{"formula": "W4Si3Ge", "sg": "C2/m", "xc": "DFT (r2SCAN)", "mean W-site bond distance (CN = 12) [Å]": 2.814}